When body-centered cubic tin (pressure: 3 GPa) is calculated with vdW-DF2, the electronic DOS in a window of about ±0.2 eV centered on the Fermi energy is 0.667 states/eV per atom and the mean Fermi velocity ⟨vF⟩ is 12.46 10⁵ m/s.